We ran rMGGAC on K$_{3}$LiO$_{2}$ (Pn$\bar{3}$m) and found that its directionally averaged hole effective mass (harmonic mean) is 4.354 m_0.
We ran DFT-LDA on Sn$_{4}$SSe$_{3}$ (Pm) and found that its directionally averaged hole effective mass (harmonic mean) is 0.331 m_0.
We ran SOGGA on Ag$_{2}$HgSiS$_{3}$Se (Cm) and found that its directionally averaged hole effective mass (harmonic mean) is 0.856 m_0, its shear modulus (VRH average) is 15.59 GPa, its E$_{VRH}$ is 42.44 GPa, its ν (Hill average) is 0.361 and its speed of sound (longitudinal, polycrystalline) is 3.504 km/s.
We ran r2SCAN meta-GGA on NaLiIn2Se4 (I-4) and found that its directionally averaged hole effective mass (harmonic mean) is 0.575 m_0.
We ran DFT-LDA on Ga$_{4}$AlP$_{5}$ (I$\bar{4}$) and found that its directionally averaged hole effective mass (harmonic mean) is 0.236 m_0.
When K3ScH6 (C2/m) is calculated with DFT-LDA (remark: doubtful), the directionally averaged hole effective mass (harmonic mean) is 1.680 m_0.
When CsRbK$_{2}$Au$_{2}$P$_{2}$ (Pm) is calculated with DFT (PBEsol), the directionally averaged hole effective mass (harmonic mean) is 1.694 m_0, the shear modulus (VRH average) is 9.13 GPa, the E$_{VRH}$ is 24.08 GPa, the Γ-point frequency of the computational cell's topmost phonon branch is 313.1 cm-1, the ΔH$_{mix}$ relative to RbKAuP (P21/m) and CsKAuP (P21/m) is 3.138 meV atom⁻¹ and the ν (Hill average) is 0.319.
We ran TASK on CsPo (Pbam) (+1% biaxial strain parallel to (001)) and found that its directionally averaged hole effective mass (harmonic mean) is 0.762 m_0.
We ran DFT (PBEsol) on GaAl$_{2}$P$_{2}$As (I$\bar{4}$m2) and found that its directionally averaged hole effective mass (harmonic mean) is 0.257 m_0, its shear modulus (VRH average) is 45.54 GPa, its E$_{VRH}$ is 115.0 GPa, its c$_{11}$ is 150.7 GPa and its c$_{12}$ is 31.73 GPa.
We ran DFT (PBEsol) on chalcopyrite CdSnP2 (I-42d) (+1% biaxial strain in the (100) plane) and found that its directionally averaged hole effective mass (harmonic mean) is 0.084 m_0, its strain energy E$_{s}$ is 1.170 meV atom⁻¹ and its average in-plane stress (tensile positive) is 0.810 GPa.
We ran rev-vdW-DF2 on Sc$_{2}$CF$_{2}$ (R$\bar{3}$m) (shear strain of +1.5% between the [11$\bar{2}$0] and [0001] directions) (remark: doubtful) and found that its directionally averaged hole effective mass (harmonic mean) is 1.069 m_0.
We ran r2SCAN+rVV10 on Pb3Cl4Br2 (P-3m1) (remark: doubtful) and found that its directionally averaged hole effective mass (harmonic mean) is 2.006 m_0.
When K3MnCl5 (I4/mcm) is calculated with DFT (PBEsol) (remark: doubtful), the directionally averaged hole effective mass (harmonic mean) is 3.398 m_0.
When In$_{4}$GaScP$_{6}$ (Pmm2) is calculated with rSCAN, the directionally averaged hole effective mass (harmonic mean) is 0.331 m_0.
When BaMg3O4 (Cmmm) is calculated with DFT (PBEsol) (remark: doubtful), the directionally averaged hole effective mass (harmonic mean) is 1.039 m_0.
We ran DFT-LDA on AgIn$_{2}$AlF$_{6}$ (Fm$\bar{3}$m) (remark: doubtful) and found that its directionally averaged hole effective mass (harmonic mean) is 6.268 m_0.
We ran r2SCAN+rVV10 on NaYO$_{2}$ (R$\bar{3}$m) (remark: doubtful) and found that its directionally averaged hole effective mass (harmonic mean) is 2.785 m_0.
We ran HSE06+D3 on CHF3 (P63) (at 3 GPa) (remark: doubtful) and found that its directionally averaged hole effective mass (harmonic mean) is 7.465 m_0.
When Rb$_{2}$GeAs$_{2}$ (Ibam) is calculated with DFT (PBEsol), the directionally averaged hole effective mass (harmonic mean) is 0.832 m_0, the shear modulus (VRH average) is 9.09 GPa, the E$_{VRH}$ is 23.65 GPa, the ν (Hill average) is 0.301, the speed of sound (longitudinal, polycrystalline) is 2.835 km/s and the aggregate shear-wave velocity V$_{S}$ is 1.512 km/s.
We ran r2SCAN meta-GGA on BaSrS6 (Pc) (2 + 2 superlattice) and found that its directionally averaged hole effective mass (harmonic mean) is 1.042 m_0.
When Cd3HgSe2S2 (Amm2) is calculated with MS2, the directionally averaged hole effective mass (harmonic mean) is 0.179 m_0 and the ΔH$_{mix}$ relative to Cd$_{3}$HgS$_{4}$ (Amm2) and Cd$_{3}$HgSe$_{4}$ (Amm2) is 5.252 meV atom⁻¹.
When AlAuIn2P2Sb2 (P1) is calculated with r2SCAN meta-GGA, the directionally averaged hole effective mass (harmonic mean) is 0.470 m_0.
When NaBaAgHfSe$_{4}$ (I$\bar{4}$) is calculated with TM, the directionally averaged hole effective mass (harmonic mean) is 0.702 m_0.
We ran SCAN on Mg2SnGeO6 (C2/m) (1 + 1 superlattice) (remark: doubtful) and found that its directionally averaged hole effective mass (harmonic mean) is 1.909 m_0.